Computed values

Calculations on CuHg [Pm-3m] with r2SCAN meta-GGA yield a crystallographic density Dx of 13.57 g cm⁻³, an atomization energy per atom of 1.99 eV per atom and a total density of states (TDOS) at EF of 0.252 per eV per atom.
As measured, CrN (Fm-3m) has a density of 6.14 g/cm³ (fcc) and a cohesive energy of 5.15 eV per atom (rock-salt). Calculations on rocksalt chromium(III) nitride [Fm3̄m, No. 225] with r2SCAN meta-GGA yield a crystallographic density Dx of 6.17 g cm⁻³, a ΔE vs. competing phases of -321 meV per atom and an atomization energy per atom of 5.00 eV per atom.
Calculations on Sc₂NBr₂ [P3̄m1, No. 164] with r2SCAN+rVV10 yield a crystallographic density Dx of 4.64 g cm⁻³, a ΔE vs. competing phases of 7 meV per atom, an atomization energy per atom of 5.20 eV per atom and a total density of states (TDOS) at EF of 0.33 per eV per atom.
Calculations on La₁₂Co₆In [Im3̄, No. 204] with r2SCAN meta-GGA yield a crystallographic density Dx of 6.69 g cm⁻³, an atomization energy per atom of 4.18 eV per atom and a total density of states (TDOS) at EF of 0.83 per eV per atom.
Calculations on Li₁₅Cu₈As₆ [R3̄m, No. 166] with BEEF-vdW yield a crystallographic density Dx of 4.45 g cm⁻³ and a total density of states (TDOS) at EF of 0.11 per eV per atom.
As measured, CuFeS2 (chalcopyrite, I-42d) has a density of 4.0878 g/cm³ (X-ray density). With r2SCAN meta-GGA, we obtain for CuFeS2 [P1] a crystallographic density Dx of 4.21 g cm⁻³ and an atomization energy per atom of 4.12 eV per atom.
With r2SCAN meta-GGA, we obtain for Li2MgSnS4 [Pna21] a crystallographic density Dx of 2.65 g cm⁻³ and an atomization energy per atom of 3.72 eV per atom.
Calculations on K₄SeS₂ [R3̄m, No. 166] with r2SCAN meta-GGA yield a crystallographic density Dx of 2.24 g cm⁻³, a ΔE vs. competing phases of 58 meV per atom and an atomization energy per atom of 2.83 eV per atom.
With r2SCAN meta-GGA, we obtain for Ca₂HfTe₄ [Cmmm, No. 65] a crystallographic density Dx of 5.25 g cm⁻³, a ΔE vs. competing phases of 47 meV per atom and an atomization energy per atom of 4.29 eV per atom.
Calculations on CrPt₆Ga [Fm3̄m, No. 225] with DFT (PBE) yield a crystallographic density Dx of 17.70 g cm⁻³, a ΔE vs. competing phases of 16 meV per atom, an atomization energy per atom of 5.33 eV per atom and a total density of states (TDOS) at EF of 1.01 per eV per atom.
With r2SCAN meta-GGA, we obtain for CdFe₂S₄ [Pc, No. 7] a crystallographic density Dx of 3.70 g cm⁻³ and an atomization energy per atom of 3.76 eV per atom.
Calculations on LiZrAlSi₂ [P3m1, No. 156] with r2SCAN meta-GGA yield a crystallographic density Dx of 3.32 g cm⁻³, a ΔE vs. competing phases of 224 meV per atom, an atomization energy per atom of 4.36 eV per atom and a total density of states (TDOS) at EF of 0.20 per eV per atom.
With r2SCAN+rVV10, we obtain for RaMo₃Se₃ [P6₃/m, No. 176] a crystallographic density Dx of 7.72 g cm⁻³, a ΔE vs. competing phases of 24 meV per atom and an atomization energy per atom of 4.92 eV per atom.
Calculations on W₂O₃(BO₃)₂ [Pba2, No. 32] with r2SCAN meta-GGA yield a crystallographic density Dx of 4.50 g cm⁻³, a ΔE vs. competing phases of 49 meV per atom and an atomization energy per atom of 6.50 eV per atom.
Calculations on ordered Hf₀.₅Zr₀.₅N [P6₃/mmc, No. 194] with r2SCAN meta-GGA yield a crystallographic density Dx of 10.40 g cm⁻³, a ΔE vs. competing phases of -54 meV per atom, an atomization energy per atom of 7.38 eV per atom and a total density of states (TDOS) at EF of 0.06 per eV per atom.
With r2SCAN meta-GGA, we obtain for PrMgPdZn3 [R3m] a crystallographic density Dx of 7.12 g cm⁻³, a ΔE vs. competing phases of 48 meV per atom and a total density of states (TDOS) at EF of 0.44 per eV per atom.
With r2SCAN meta-GGA, we obtain for Lu₂ScIr₃ [P3̄m1, No. 164] a crystallographic density Dx of 15.01 g cm⁻³, a ΔE vs. competing phases of 19 meV per atom, an atomization energy per atom of 6.71 eV per atom and a total density of states (TDOS) at EF of 0.29 per eV per atom.
With r2SCAN meta-GGA, we obtain for Hf₂Zr₃SnSb₃ [Cmcm, No. 63] a crystallographic density Dx of 9.35 g cm⁻³, a ΔE vs. competing phases of 19 meV per atom, an atomization energy per atom of 5.18 eV per atom and a total density of states (TDOS) at EF of 0.57 per eV per atom.
Calculations on K₂Si₅S₁₁ [P1, No. 1] with r2SCAN+rVV10 yield a crystallographic density Dx of 2.20 g cm⁻³, a ΔE vs. competing phases of 32 meV per atom and an atomization energy per atom of 4.25 eV per atom.
Calculations on BaTaO₂N (BTON) [Pmc2₁, No. 26] with r2SCAN meta-GGA yield a crystallographic density Dx of 8.56 g cm⁻³, a ΔE vs. competing phases of 6 meV per atom and an atomization energy per atom of 6.75 eV per atom.
Calculations on Tl₃BiCl₆ [P4₂/m, No. 84] with r2SCAN+rVV10 yield a crystallographic density Dx of 5.92 g cm⁻³ and an atomization energy per atom of 3.00 eV per atom.
Calculations on Cs₂LiLuF₆ [Fm3̄m, No. 225] with r2SCAN meta-GGA yield a crystallographic density Dx of 5.54 g cm⁻³, a ΔE vs. competing phases of 26 meV per atom and an atomization energy per atom of 4.80 eV per atom.
With r2SCAN meta-GGA, we obtain for Pd₂MnPb [Fm3̄m, No. 225] a crystallographic density Dx of 11.41 g cm⁻³, a ΔE vs. competing phases of 106 meV per atom, an atomization energy per atom of 3.87 eV per atom and a total density of states (TDOS) at EF of 0.45 per eV per atom.
Calculations on LuGaF6 [P21/c] with r2SCAN meta-GGA yield a crystallographic density Dx of 4.99 g cm⁻³, a ΔE vs. competing phases of 28 meV per atom and an atomization energy per atom of 5.17 eV per atom.